Computed values

perovskite RbCaH3 by HSE => unit cell volume 92.76 Å³, number of atoms in the cell 5, volume per atom 18.55 Å³
CdHg3Zn4Se8 (space group R3m) by DFT-LDA => unit cell volume (hexagonal axes) 1173 Å³, number of formula units Z 3
K2Ba2SbBi (space group P4mm) by DFT-LDA => unit cell volume (Z = 1) 272.2 Å³
rhombohedral lanthanum platinum aluminum silicide (La2PtAl6Si4) (space group R-3m, no. 166) by r²SCAN => unit cell volume (hexagonal axes, 39 atoms) 808.8 Å³
orthorhombic Sr2NiSn6 intermetallic (space group Amm2, no. 38) by r²SCAN => unit cell volume (Z = 2) 504.9 Å³, volume per atom 28.05 Å³
tetragonal strontium hafnium ruthenium oxide (Sr2HfRuO6) (space group P4/mmm, no. 123) by SevenNet-0 (machine-learned potential) => unit cell volume 134.5 Å³, number of atoms in the cell 10
monoclinic Ta5W2 intermetallic (space group C2/m, no. 12) by r²SCAN => unit cell volume 243.1 Å³, number of atoms in the cell 14
SrGa4O7 (space group C2/c) by r²SCAN => unit cell volume (48 atoms) 683.0 Å³, volume per atom 14.23 Å³
cubic cesium gold silver chloride (Cs2AuAgCl6) (space group Fm-3m, no. 225) by GGA-PBEsol => unit cell volume 1048 Å³, number of atoms in the cell 40, volume per atom 26.20 Å³
monoclinic InGaO3 (space group C2/m, no. 12) by GGA-PBEsol => unit cell volume 247.2 Å³, number of atoms in the cell 20
orthorhombic CdZn3Te2Se2 (space group Amm2, no. 38) by GGA-PBEsol => unit cell volume 424.0 Å³, number of formula units Z 2, volume per atom 26.50 Å³
trigonal Hg3InGa2Te3I3 (space group P31m, no. 157) by optB86b-vdW => unit cell volume 414.6 Å³, number of atoms in the cell 12, volume per atom 34.55 Å³
tetragonal Ag2AuIn intermetallic (space group P4/mmm, no. 123) by SCAN+rVV10 => unit cell volume 71.28 Å³, number of atoms in the cell 4, volume per atom 17.82 Å³
rhombohedral barium strontium ruthenium oxide (Ba2SrRu3O9) (space group R-3m, no. 166) by r²SCAN => unit cell volume (hexagonal axes, Z = 3) 604.5 Å³
moganite (SiO2) (space group C2/c) by rigid-ion Morse (force field) (remark: doubtful) => unit cell volume 434.7 Å³, number of formula units Z 12
AlNbC2 (space group P3m1) by r²SCAN => unit cell volume (Z = 1) 49.93 Å³
hexagonal nickel niobium sulfide (Ni2Nb9S6) (space group P-62m, no. 189) by r²SCAN => unit cell volume 308.4 Å³, number of atoms in the cell 17
fluorite-type PtGa2 (space group Fm-3m, no. 225) by r²SCAN => unit cell volume 209.1 Å³, number of formula units Z 4
orthorhombic Ba4P2O (space group Cmce, no. 64) by r²SCAN+rVV10 => unit cell volume 880.0 Å³, number of formula units Z 4
rhombohedral LuScC3N6 (space group R3, no. 146) by MACE-MPA-0 (machine-learned potential) => unit cell volume (hexagonal axes, Z = 3) 483.8 Å³, volume per atom 14.66 Å³
hexagonal Li6CS (space group P-6m2, no. 187) by PET-OMat-S (machine-learned potential) => unit cell volume (Z = 1) 98.32 Å³
wurtzite MgO (space group P63mc, no. 186) by r²SCAN+D4 => unit cell volume 46.79 Å³, number of atoms in the cell 4
rhombohedral B5PAs3Sb (space group R3m, no. 160) by GGA-PBEsol => unit cell volume (hexagonal axes, Z = 3) 419.4 Å³
monoclinic lanthanum palladium platinum silicide (La2PdPtSi2) (space group Pc, no. 7) by r²SCAN => unit cell volume 267.8 Å³, number of formula units Z 2